At the DFT-r2SCAN level, Sr3RuFe2O9 (space group P-3m1) (+0.5% biaxial strain in the (11-20) plane) shows a strain perpendicular to the (11-20) plane of -0.274 %. At the r2SCAN+rVV10 with HSE06 band edges level, CaSe (100)/Ba5Ta4O15 (0001) shows a valence band lineup (CaSe measured from Ba5Ta4O15) of 2.50 eV and a conduction band lineup (CaSe measured from Ba5Ta4O15) of 1.00 eV. According to DFT-HSE06, the (001) surface of PdAgF4 (space group P21/c) (11.2 Å film) has a calculated direct gap E_g,dir of 0.748 eV. At the r2SCAN with HSE06 band edges level, Cr substituting for Ge in quartz-type germanium dioxide shows an E_ZPL (electron capture, initial charge +1) of 2.90 eV. At the DFT-r2SCAN level, ScHfRhZn (space group P4mm) shows an E_form of -0.6 eV atom⁻¹. According to r2SCAN with HSE06 band edges, Li on Mg's site in Mg2AsN3 (space group Cmc21) (remark: further charges may be stable) has an emission bandwidth at 300 K for electron capture by a center of charge 0 of 0.58 eV. According to rVV10, Ge2SSe3 (space group #8) (biaxially strained by -3.6% in the (001) plane, cell otherwise fixed) has a lowest ω_opt(Γ) (< 0 if imaginary) of 67.01 1/cm. According to M06-SX, Al2Te3 (space group I41md) has a calculated direct gap E_g,dir of 2.724 eV and a median optical excitation energy of 5.396 eV. Experiment gives Al2Te3 (hexagonal, P63mc) a band gap of 2.2 eV. At the DFT-r2SCAN level, Zn2Sc3Y (space group #26) shows an unscreened Drude plasma energy of 1.49 eV, a lowest principal unscreened plasma frequency of 1.43 eV, a lowest plasmon excitation energy of 13.06 eV, a −ε_1/ε_2 at 633 nm of 0.27, a total solar absorptance of an opaque surface of 42 % and a visible light transmission (VLT) through a 10 nm film of 29 %. At the TM level, Al2CuZnPd4 (space group #65) shows a mean atomic volume of 14 Å³ per atom. At the PBE0 level, Mg on Zr's site next to a vacancy of O in monoclinic ZrO2 (space group P21/c) (remark: the host may rearrange around Mg_Zr–v_O(+2)) shows an ε(2+/0) − E_v of 1.45 eV. At the B3LYP level, rhombohedral perovskite lanthanum aluminate ((10-10) biaxial strain, ε = +2.4%) shows a calculated direct gap E_g,dir of 5.667 eV. Measurements on unstrained LaAlO3 (perovskite, R-3c) find a band gap of 5.6 eV.